DFT results

PBEsol run on Mg4Zn3CdSe8 (C2) finished: unit cell volume (32 atoms) = 798.3 Å³, volume per atom = 24.95 Å³
PBEsol run on PrAuAl (Pnma) finished: cell volume V = 256.3 Å³, number of formula units Z = 4
GFN1-xTB (tight binding) run on Pb4CdTeSe4 (I4/m) finished: unit cell volume = 536.5 Å³, number of formula units Z = 2, volume per atom = 26.82 Å³
r²SCAN run on CuSn4 (Ccce) finished: unit cell volume (20 atoms) = 479.4 Å³, volume per atom = 23.97 Å³
r²SCAN-L run on Cu-Al compound CuAl (Pnma, No. 62) finished: unit cell volume = 110.9 Å³, number of formula units Z = 4
r²SCAN run on AlMoN2 (P-3m1) finished: conventional cell volume (Z = 1) = 36.74 Å³
r²SCAN run on niobium oxide (NbO) (Pm3̄m, No. 221) finished: volume of the conventional unit cell (6 atoms) = 75.05 Å³
r²SCAN run on molybdenum boride (Mo₄B) (Cmcm, No. 63) finished: unit-cell volume (20 atoms) = 270.8 Å³, volume per atom = 13.54 Å³
r²SCAN run on rubidium radium bismuth oxide (RbRa₂BiO₅) (Immm, No. 71) finished: volume of the conventional unit cell (Z = 2) = 361.6 Å³
LDA run on O1 Se1 Zr1 (P4/nmm, No. 129) finished: volume of the conventional unit cell (6 atoms) = 85.19 Å³
r²SCAN run on potassium copper fluoride (KCuF₄) (I4/mcm, No. 140) finished: conventional cell volume = 367.2 Å³, number of atoms in the cell = 24
r²SCAN run on AuTl (Pnma) finished: unit cell volume (Z = 4) = 192.1 Å³
PBEsol run on Li-Ba-Bi compound Li₄BaBi₂ (R3̄m, No. 166) finished: cell volume (hexagonal axes) = 531.0 Å³, number of atoms in the cell = 21
PBEsol run on vanadium aluminum iron nitride (V₆AlFeN₂) (Amm2, No. 38) finished: cell volume V (Z = 2) = 224.6 Å³, volume per atom = 11.23 Å³
HSE06 run on inverse Heusler Co₂NiGa finished: cell volume = 193.8 Å³, number of atoms in the cell = 16, volume per atom = 12.11 Å³
PBEsol run on Ag4 F1 Ni1 O2 (C2/m, No. 12) finished: unit-cell volume = 203.0 Å³, number of atoms in the cell = 16